Q: What does Boltzmann equation in r²SCAN, with Na's mass set to 6.9 give for Na2GeO3 (space group Cmc21) (temperature: 300, mass of: Na, mass: 6.9)?
A: The wave-like tunneling fraction of the lattice thermal conductivity at room temperature from the Boltzmann transport equation in r2SCAN with the mass of one element altered is 4.98 %, the relative weight of four-phonon processes in the scattering of heat-conducting phonons at room temperature after changing the mass of one atomic species (r2SCAN Boltzmann transport) is 11.0 %, the mean free path Λ_50 at which the normalized cumulative κ_lat reaches 0.5 (r²SCAN BTE, one element's mass modified, T = 300 K) is 37.5 nm, the a-axis lattice thermal conductivity κ_lat at room temperature with mass substitution on one element (r2SCAN, phonon BTE) is 6.21 W/m·K, the κ_L along b at room temperature (r2SCAN, phonon BTE, modified mass for one element) is 6.35 W/m·K and the phonon thermal conductivity in the c direction at room temperature from the BTE with r2SCAN force constants and one element assigned a different mass is 8.34 W/m·K.

Q: What does Boltzmann equation in r²SCAN, with Co's mass set to 27 give for CoBO3 (space group R-3c) (temperature: 300, grain: 20, mass of: Co, mass: 27.0)?
A: The wave-like tunneling fraction of the lattice thermal conductivity at room temperature from the Boltzmann transport equation in r2SCAN with the mass of one element altered is 0.60 %, the relative weight of four-phonon processes in the scattering of heat-conducting phonons at room temperature after changing the mass of one atomic species (r2SCAN Boltzmann transport) is 2.8 %, the mean free path Λ_50 at which the normalized cumulative κ_lat reaches 0.5 (r²SCAN BTE, one element's mass modified, T = 300 K) is 70.2 nm, the a-axis lattice thermal conductivity κ_lat at room temperature with mass substitution on one element (r2SCAN, phonon BTE) is 80.14 W/m·K, the κ_L along b at room temperature (r2SCAN, phonon BTE, modified mass for one element) is 80.14 W/m·K and the phonon thermal conductivity in the c direction at room temperature from the BTE with r2SCAN force constants and one element assigned a different mass is 78.49 W/m·K.

Task: estimate the Boltzmann equation in r²SCAN+rVV10, with Ag's mass set to 6.9 result for chalcopyrite AgGaTe₂ (temperature: 300, mass of: Ag, mass: 6.9).
Answer: wave-like tunneling fraction of the lattice thermal conductivity at room temperature from the Boltzmann transport equation in r2SCAN with the mass of one element altered 2.65 %, relative weight of four-phonon processes in the scattering of heat-conducting phonons at room temperature after changing the mass of one atomic species (r2SCAN Boltzmann transport) 25.5 %, mean free path Λ_50 at which the normalized cumulative κ_lat reaches 0.5 (r²SCAN BTE, one element's mass modified, T = 300 K) 42.6 nm, a-axis lattice thermal conductivity κ_lat at room temperature with mass substitution on one element (r2SCAN, phonon BTE) 3.53 W/m·K, κ_L along b at room temperature (r2SCAN, phonon BTE, modified mass for one element) 3.53 W/m·K and phonon thermal conductivity in the c direction at room temperature from the BTE with r2SCAN force constants and one element assigned a different mass 3.10 W/m·K

Task: estimate the Boltzmann equation in r²SCAN, with Zn's mass set to 24.3 result for Zn₄Ta₂O₉ (space group P3̄c1) (temperature: 300, mass of: Zn, mass: 24.3).
Answer: wave-like tunneling fraction of the lattice thermal conductivity at room temperature from the Boltzmann transport equation in r2SCAN with the mass of one element altered 23.69 %, relative weight of four-phonon processes in the scattering of heat-conducting phonons at room temperature after changing the mass of one atomic species (r2SCAN Boltzmann transport) 11.7 %, mean free path Λ_50 at which the normalized cumulative κ_lat reaches 0.5 (r²SCAN BTE, one element's mass modified, T = 300 K) 24.9 nm, a-axis lattice thermal conductivity κ_lat at room temperature with mass substitution on one element (r2SCAN, phonon BTE) 3.18 W/m·K, κ_L along b at room temperature (r2SCAN, phonon BTE, modified mass for one element) 3.18 W/m·K and phonon thermal conductivity in the c direction at room temperature from the BTE with r2SCAN force constants and one element assigned a different mass 3.78 W/m·K

Q: What does Boltzmann equation in r²SCAN, with Al's mass set to 87.6 give for Al2Ge2O7 (space group C2/c) (temperature: 300, mass of: Al, mass: 87.6)?
A: The wave-like tunneling fraction of the lattice thermal conductivity at room temperature from the Boltzmann transport equation in r2SCAN with the mass of one element altered is 3.56 %, the relative weight of four-phonon processes in the scattering of heat-conducting phonons at room temperature after changing the mass of one atomic species (r2SCAN Boltzmann transport) is 8.6 %, the mean free path Λ_50 at which the normalized cumulative κ_lat reaches 0.5 (r²SCAN BTE, one element's mass modified, T = 300 K) is 105.9 nm, the a-axis lattice thermal conductivity κ_lat at room temperature with mass substitution on one element (r2SCAN, phonon BTE) is 11.22 W/m·K, the κ_L along b at room temperature (r2SCAN, phonon BTE, modified mass for one element) is 12.12 W/m·K and the phonon thermal conductivity in the c direction at room temperature from the BTE with r2SCAN force constants and one element assigned a different mass is 11.34 W/m·K.